Sb2O3 in Pccn
functional: PET-MAD-S 1.6 (machine-learned potential)
unit cell volume: 333.2 Å³
number of atoms in the cell: 20
volume per atom: 16.66 Å³

Al1 Cd1 Ga1 S4 in I-4
functional: PBEsol
unit cell volume: 309.1 Å³
number of atoms in the cell: 14

Cu1 Si1 Th1 in P6_3/mmc
functional: r2SCAN
unit cell volume: 121.5 Å³
number of formula units Z: 2
volume per atom: 20.25 Å³

S1 Sb2 Te2 in Cm
functional: LDA
remark: doubtful: it relaxed to a cell whose proportions differ from the given one's by over 8%
unit cell volume: 547.6 Å³
number of atoms in the cell: 20